DFT results

Crystal & Symmetry & Functional & Result \\
\hline
Mg$_{7}$PtGe$_{2}$ & P3m1 & r2SCAN meta-GGA & 11 component of the elastic stiffness tensor in Voigt notation 114 GPa; 12 component of the elastic stiffness tensor in Voigt notation 48.2 GPa; 13 component of the elastic stiffness tensor in Voigt notation 26.9 GPa; 33 component of the elastic stiffness tensor in Voigt notation 118 GPa; 44 component of the elastic stiffness tensor in Voigt notation 35.5 GPa; 14 component of the elastic stiffness tensor in Voigt notation -10.0 GPa \\
CrMoF$_{6}$ & R$\bar{3}$ & r2SCAN+U & 15 component of the elastic stiffness tensor in Voigt notation -9.7 GPa \\